Formula; Symmetry; System; Functional; Remark; Result
Y4W2Al3C3; C2/c; -; DFT-r2SCAN; -; resistivity × MFP, worst axis 52.1 ×10⁻¹⁶ Ω m²
TiFePd2; I4/mmm; -; EAM (force field); -; volume per atom 14.8 A^3/atom
AgCuGa2Se4; I-4; -; r²SCAN+SOC; The undoped crystal's own electrons and holes change the coefficient by 10 μV/K or more up to 10¹⁸ per cm³ at 600 K and up to 10¹⁹ at 900 K, and the second set's often at heavier doping and lower temperature too. Those values, of which some even have their sign reversed, hang on the gap, and on giving electrons and holes the same relaxation time. r2SCAN usually makes a gap too narrow. HSE06 gives these bands a gap of 1.28 eV; "σ_a/τ (undoped, 300 K) 2.5e-05 ×10¹⁸ per Ω m s; σ_a/τ (undoped, 600 K) 0.018 ×10¹⁸ per Ω m s; σ_a/τ (undoped, 900 K) 0.21 ×10¹⁸ per Ω m s; relaxation-time-normalized electrical conductivity of the undoped crystal parallel to the c axis at 300 K 3.1e-05 ×10¹⁸ per Ω m s; relaxation-time-normalized electrical conductivity of the undoped crystal parallel to the c axis at 600 K 0.020 ×10¹⁸ per Ω m s; relaxation-time-normalized electrical conductivity of the undoped crystal parallel to the c axis at 900 K 0.23 ×10¹⁸ per Ω m s"
Y8CrCo15; R-3m; -; DFT-r2SCAN; -; total magnetic moment per atom 0.78 μ_B/atom
TaPt2Ni; I4/mmm; -; MACE-MPA-0 (machine-learned potential); -; volume per atom 14.8 A^3/atom
InGaZnO4 (IGZO); P2/m; vacant zinc site paired with an aluminum dopant on a zinc site, compositionally ordered alloy; DFT-HSE06; -; binding energy E_b (Al_Zn⁺¹ + Va_Zn⁻² ⇌ (Al_Zn–Va_Zn)⁻¹, > 0 is attractive) 0.92 eV
SrAgScTe3; P21/m; mobile holes (h⁺); HSE06+SOC; -; "largest ratio of power factor to scattering time at 300 K 3.7 ×10¹⁰ W/(m K² s); largest ratio of power factor to scattering time at 600 K 12 ×10¹⁰ W/(m K² s); largest ratio of power factor to scattering time at 900 K 21 ×10¹⁰ W/(m K² s)"
Ti8C2N3; C2/m; -; DFT-r2SCAN; -; formation energy per atom -1.32 eV per atom
NbW2MoS8; Pm; -; DFT-r2SCAN; -; computed band gap 0.00 eV
Ba3NiTa2O9 (barium nickel tantalate); P-3m1; -; r²SCAN+U; -; "per cent change in a-axis length for a unit-cell volume change of 1 per cent 0.34; relative change in cell parameter c (%) for a relative volume change of 1% 0.33"
Pt4Zn3In; I4/mmm; -; DFT-r2SCAN; -; "mean Bader charge on platinum atoms -0.72 e; mean Bader charge on zinc atoms 0.65 e; mean Bader charge on indium atoms 0.94 e"
TiO2(101) (P42/mnm) covered by TaVO5(100) (Pnma); -; -; r²SCAN+rVV10; -; "W_sep 0.58 J m-2; shortest nearest-neighbor distance across the interface 1.81 angstrom; interfacial dipole energy 0.61 eV"
LiAc2MoO6; P21/c; -; r²SCAN+U; -; site-averaged Mo spin moment (incl. induced contributions) 1 Bohr magnetons
C11H11F3N2O3S; P-1; -; r²SCAN+rVV10 shifted to the HSE06 gap; -; "direct absorption edge (α = 1 μm⁻¹) 4.80 eV; computed excess of the optical onset over the energy gap 0.03 eV; direct absorption edge (α = 10 μm⁻¹) 4.81 eV; direct absorption coefficient at 589 nm 0.00 per μm; photovoltaic efficiency limit of a 0.5 μm film from direct optical transitions 0.0 %"
Ba2Ga2TaNbO10; P-1; +2.4% biaxial strain in the (001) plane, other dimensions held; PET-OMAD-S (machine-learned potential); -; "strain energy 12.72 meV per atom; average in-plane stress (tensile positive) 5.790 GPa"
Sc4AsS3; R-3m; -; DFT-r2SCAN; -; formation energy per atom -1.99 eV per atom
YZr3; P4/mmm; -; DFT-r2SCAN; -; "lowest zone-centre optic mode frequency (negative when imaginary) 68.60 cm⁻¹; e-ph resistivity at 300 K (I ∥ ab) 61.82 μΩ·cm; phonon resistivity ρ_ph parallel to c at T = 300 K 69.36 μΩ·cm; λ_ep 0.761; electronic mean free path ℓ at 300 K 2.313 nm"
GdIrBN; P4/nmm; -; DFT-r2SCAN; -; "average Bader volume of Gd 15.3 Å3; average Bader volume of Ir 17.3 Å3; average Bader volume of B 4.9 Å3; average Bader volume of N 15.1 Å3"
CaAtCl; C2/m; -; r²SCAN+rVV10; -; "energy above hull (E_hull) 24 meV per atom; mass per unit volume 4.45 g/cm3; energy of formation including the spin-orbit interaction -2.095 eV per atom"
β-Ga2O3; C2/m; N on O's site next to interstitial H; DFT-HSE06; "N_O–H_i(+5) may not be converged; shallow levels aren't counted"; highest thermodynamically stable charge state 5 e
BiNi2FeO6; R3; -; r²SCAN+U and HSE06; -; "maximum longitudinal piezoelectric stress coefficient 0.49 C/m²; maximum longitudinal piezoelectric strain coefficient 3.2 pC/N; maximum shear piezoelectric coefficient d 6.8 pC/N; absolute value of the hydrostatic piezoelectric modulus d_h 1.2 pC/N; longitudinal piezoelectric g constant maximised over direction 24.6 mV m/N; largest squared electromechanical coupling coefficient for thickness vibration 0.6 %"
ZrPdGa2; Cmcm; (041) surface; DFT-r2SCAN; -; surface energy per unit area 1.50 J m-2
TlSbTe2(0001) (R-3m) covered by CaCd2As2(0001) (P-3m1); -; -; r²SCAN+rVV10; -; "W_sep 0.506 J m-2; shortest nearest-neighbor distance across the interface 3.13 angstrom; interfacial dipole energy 0.329 eV"
Hf3Ni4Bi2Sb2; I-42m; -; DFT-r2SCAN; -; "elastic constant C11 211 GPa; elastic constant C12 69.4 GPa; elastic constant C13 66.3 GPa; elastic constant C33 202 GPa; elastic constant C44 59.8 GPa; elastic constant C66 67.6 GPa"